Al1 Ca2 Ni4 Si3 (space group P-4m2) / DFT (r2SCAN) / quadrupole coupling size (Al): 4.06 MHz / highest NQR line (Al): 1.22 MHz
Sr2Cu2Al (space group R-3m), +2.4% biaxial strain in the (0001) plane, other dimensions held / hybrid DFT (HSE06) / density of states within about 0.2 eV of the Fermi level: 0.521 states/eV per atom
B1 TaC, +1.6% biaxial strain in the (110) plane / HSE03+SOC (remark: doubtful) / energy relative to the unstrained cell: 12.20 meV/atom
Pd2 Se3 (space group Cmcm), 2D form, 1 layer / revTPSS / surface electron affinity: 4.26 eV